Calculated properties

crystal	symmetry	case	method	result
rhombohedral K₂InAsCl₆	R3, no. 146	-	r2SCAN+rVV10 shifted to the HSE06 gap	theoretical onset–gap separation (E_onset − E_gap) 0.03 eV; photon energy at which the direct absorption coefficient reaches 10 μm⁻¹ 2.34 eV; α_direct at λ = 589 nm 6.9 per μm; ideal solar cell efficiency for a 0.5 μm thick absorber with direct absorption only 28.7 %
orthorhombic TcMn₃Po₄	Pban, no. 50	-	r2SCAN+rVV10	maximum on-site magnetic moment 4.18 μ_B; Js 0.00 T
tetragonal Sr₄AlP₄	P4₂/nmc, no. 137	-	r2SCAN+rVV10	shear modulus 26.3 GPa; E-modulus 67.3 GPa; Poisson ratio 0.28; mass per unit volume 3.41 g/cc; modulus of hydrostatic compression 51.5 GPa; universal anisotropy index A^U 0.34
B2 YbIr	-	-	DFT (r2SCAN)	heat of formation -0.63 eV/atom
L21 MnCo₂Ge	-	(001) in-plane biaxial strain of -4.5%, no out-of-plane cell relaxation	DFT (r2SCAN)	frequency of the lowest Γ-point optical mode (negative values denote imaginary frequencies) 255.1 cm^-1
monoclinic Bi₂MgVO₆	P2₁/c, no. 14	-	r2SCAN+U	effective mass of electrons at an angle of 19° to the crystallographic c axis 2.1 m₀; effective mass of electrons along the crystallographic b axis 2.6 m₀; me* at 19° from the (100) plane normal 10 m₀
triclinic Cs₂Bi₂O₅	P1, no. 1	-	hybrid DFT (HSE06)	theoretical Eg 3.15 eV
SrAgGa3	Cmcm	-	DFT (r2SCAN)	heat of formation -0.42 eV/atom
elpasolite Rb₂KHoF₆	Fm3̄m, no. 225	-	DFT (r2SCAN)	energy separation between the two highest valence bands 0.00 eV
Pm-3m RbMnF3(110) on F-43m GaAs(110), fit 2	-	-	r2SCAN+rVV10 with HSE06 band edges	ΔEv (RbMnF₃ relative to GaAs) -2.92 eV; ΔEc (RbMnF₃ relative to GaAs) 1.26 eV
trigonal Cr₂TaWN₄	P3m1, no. 156	-	PET-OMat-S (machine-learned potential)	single-crystal elastic constant C44 17.16 GPa; νH 0.421; longitudinal wave velocity of the polycrystalline aggregate 5.462 km s⁻¹; transverse elastic wave velocity in the polycrystal 2.021 km s⁻¹; θD^el 302.4 K
monoclinic Y₃Zn₇Ga₄	C2/m, no. 12	-	DFT (r2SCAN)	absorption cross section per unit volume of a small sphere in water from 400 to 700 nm 13 μm²/μm³; absorption cross section per unit volume of a small sphere in water from 700 to 1350 nm 3.7 μm²/μm³
rhombohedral Ni₃Zn₂Ga₂	R3̄m, no. 166	-	DFT (r2SCAN)	heat of formation -0.32 eV/atom
monoclinic iridium(III) iodide (IrI₃)	C2/m, no. 12	-	r2SCAN+rVV10	average QTAIM atomic volume of Ir 18.4 Å3; average QTAIM atomic volume of I 37.6 Å3
C11H16ClNO3	P-1	-	r2SCAN+rVV10	DOS effective mass md* of the conduction band 16 m₀; 300 K effective density of conduction-band states NC 1.6e+21 per cm³; CB1–CB2 separation 0.00 eV; hole eff. mass 6.1 m₀; hole DOS mass mdh 6.6 m₀; effective density of states in the valence band at 300 K 4.2e+20 per cm³
orthorhombic thallium(I) orthovanadate (Tl₃VO₄)	Imm2, no. 44	-	DFT (r2SCAN)	largest linear electro-optic coefficient 1.52 pm/V; max. electro-optic FOM (n³r) 18.6 pm/V; maximum electro-optic figure of merit n³r/ε (ε along the field) 1.39 pm/V
tetragonal Ra₂CuWO₆	I4/mmm, no. 139	-	DFT (r2SCAN)	magnitude of the Cu spin magnetic moment with spin-orbit coupling 0.66 μ_B
c-indium oxide	-	pair made of a substitutional Mg impurity at the In site and a substitutional N impurity at the O site	DFT (r2SCAN)	metastable (3+/2+) charge transition level above the VBM 0.05 eV; metastable (1+/0) charge transition level above the VBM 1.63 eV; metastable (0/1-) charge transition level above the VBM 1.38 eV
orthorhombic Y₃Rh₂Ga₉	Immm, no. 71	-	DFT (r2SCAN)	n(Ga 4p) per atom summed over filled states 2.2; barycentre of the filled part of the Ga 4p band referenced to the Fermi energy -3.65 eV
half-Heusler ScAuSn	-	negative charge carriers (e⁻)	HSE06 + spin-orbit coupling	highest power factor normalised by the relaxation time at 300 K 14 ×10¹⁰ W/(m K² s); highest power factor normalised by the relaxation time at 600 K 36 ×10¹⁰ W/(m K² s); highest power factor normalised by the relaxation time at 900 K 61 ×10¹⁰ W/(m K² s)
monoclinic zirconium nitride fluoride (ZrNF)	P2₁/c, no. 14	temperature: 600, carriers: holes, doping: 19	DFT (r2SCAN)	AMSET input longitudinal modulus 249 GPa
trigonal silica(101̄0) with an yttrium orthoaluminate (100) overlayer, fit 2	-	-	r2SCAN+rVV10 with HSE06 band edges	ΔEv (YAlO₃ relative to SiO₂) 1.42 eV; ΔEc (YAlO₃ relative to SiO₂) 0.908 eV
monoclinic ScRhZn₁₁	C2/m, no. 12	-	DFT (r2SCAN)	reflectivity for light of wavelength 450 nm 54 %; reflectivity for light of wavelength 550 nm 55 %; reflectivity for light of wavelength 633 nm 60 %; reflectivity for light of wavelength 650 nm 61 %
TiTa5Fe6	Immm	-	DFT (r2SCAN)	EFG tensor eigenvalue Vzz for Ti -0.12 ×10²¹ V/m²; EFG asymmetry (Ti) 0.73; unsigned quadrupole coupling constant (QCC) of Ti 0.708 MHz; highest Ti NQR frequency 0.143 MHz